Simulation summary

| crystal | space group | theory | Fermi-surface rms of the electron group velocity [×10⁶ m/s] | ħω_ln [meV] | Allen–Dynes root-mean-square phonon frequency ω_2 [meV] | EPC constant λ × second moment of the phonon energy ⟨ω²⟩ [meV²] | median phonon energy weighted by α²F(ω)/ω [meV] | maximum phonon energy [meV] |
|---|---|---|---|---|---|---|---|---|
| YIrSi3 | I4mm | r2SCAN meta-GGA | 0.69 | 20 | 27 | 300 | 16 | 57 |